First-principles data

| formula | space group | functional | result |
|---|---|---|---|
| TiFeNi$_{2}$ | P4/mmm | r²SCAN | principal EFG component V$_{zz}$ at the Ni site 1.69 ×10²¹ V/m²; (V$_{xx}$ − V$_{yy}$)/V$_{zz}$ at the Ni site 0.50; Ni NQCC (absolute value) 6.63 MHz; highest Ni NQR frequency 3.45 MHz |
| La$_{6}$Si$_{2}$ON | Fm$\bar{3}$m | r²SCAN | principal EFG component V$_{zz}$ at the La site -22.7 ×10²¹ V/m²; (V$_{xx}$ − V$_{yy}$)/V$_{zz}$ at the La site 0.00; La NQCC (absolute value) 113 MHz; highest La NQR frequency 24.2 MHz; principal EFG component V$_{zz}$ at the Si site 0.00 ×10²¹ V/m²; principal EFG component V$_{zz}$ at the O site 0.00 ×10²¹ V/m² |
| CaBi2O4 | C2/m | r²SCAN | principal EFG component V$_{zz}$ at the Ca site 4.75 ×10²¹ V/m²; (V$_{xx}$ − V$_{yy}$)/V$_{zz}$ at the Ca site 0.71; Ca NQCC (absolute value) 4.68 MHz; highest Ca NQR frequency 0.950 MHz; principal EFG component V$_{zz}$ at the Bi site -56.6 ×10²¹ V/m²; (V$_{xx}$ − V$_{yy}$)/V$_{zz}$ at the Bi site 0.33 |
| caesium hexafluorozirconate (Cs$_{2}$ZrF$_{6}$) | P$\bar{3}$m1 | r²SCAN | principal EFG component V$_{zz}$ at the Cs site -1.11 ×10²¹ V/m²; (V$_{xx}$ − V$_{yy}$)/V$_{zz}$ at the Cs site 0.00; Cs NQCC (absolute value) 0.092 MHz; highest Cs NQR frequency 0.020 MHz; principal EFG component V$_{zz}$ at the Zr site 4.25 ×10²¹ V/m²; (V$_{xx}$ − V$_{yy}$)/V$_{zz}$ at the Zr site 0.00 |
| BaAg$_{2}$MgV$_{2}$O$_{8}$ | P$\bar{3}$ | r²SCAN | principal EFG component V$_{zz}$ at the Ag site 5.84 ×10²¹ V/m²; (V$_{xx}$ − V$_{yy}$)/V$_{zz}$ at the Ag site 0.00; principal EFG component V$_{zz}$ at the Ba site -13.2 ×10²¹ V/m²; (V$_{xx}$ − V$_{yy}$)/V$_{zz}$ at the Ba site 0.00; Ba NQCC (absolute value) 75.1 MHz; highest Ba NQR frequency 37.5 MHz |
| CaLaRu2Sn2 | P4mm | r²SCAN | principal EFG component V$_{zz}$ at the Ca site -0.47 ×10²¹ V/m²; (V$_{xx}$ − V$_{yy}$)/V$_{zz}$ at the Ca site 0.00; Ca NQCC (absolute value) 0.459 MHz; highest Ca NQR frequency 0.098 MHz; principal EFG component V$_{zz}$ at the La site -2.25 ×10²¹ V/m²; (V$_{xx}$ − V$_{yy}$)/V$_{zz}$ at the La site 0.00 |
| RbPbPS4 | P212121 | r2SCAN+rVV10 | principal EFG component V$_{zz}$ at the Rb site 3.99 ×10²¹ V/m²; (V$_{xx}$ − V$_{yy}$)/V$_{zz}$ at the Rb site 0.43; Rb NQCC (absolute value) 12.9 MHz; highest Rb NQR frequency 6.64 MHz; principal EFG component V$_{zz}$ at the Pb site 11.0 ×10²¹ V/m²; (V$_{xx}$ − V$_{yy}$)/V$_{zz}$ at the Pb site 0.58 |
| Pd3Sn2S2 | I213 | r²SCAN | principal EFG component V$_{zz}$ at the Sn site 17.6 ×10²¹ V/m²; (V$_{xx}$ − V$_{yy}$)/V$_{zz}$ at the Sn site 0.00; principal EFG component V$_{zz}$ at the S site -0.47 ×10²¹ V/m²; (V$_{xx}$ − V$_{yy}$)/V$_{zz}$ at the S site 0.00; S NQCC (absolute value) 0.796 MHz; highest S NQR frequency 0.398 MHz |